Calculated properties

Calculations on the 151Eu Mössbauer spectrum of rhombohedral EuCs3F6 (space group R-3m) with DFT (r2SCAN) yield a Eu Mössbauer isomer shift with respect to EuF3 of 2.3 mm/s.

With r2SCAN+rVV10, we obtain for the 151Eu Mössbauer spectrum of orthorhombic EuTlI3 (space group Cmcm) a Eu Mössbauer isomer shift with respect to EuF3 of -13.3 mm/s, a Eu quadrupole interaction eQV_zz of 2.42 mm/s, a Vzz(Eu) of 1.93 ×10²¹ V/m² and an EFG asymmetry parameter η at the Eu site of 0.32.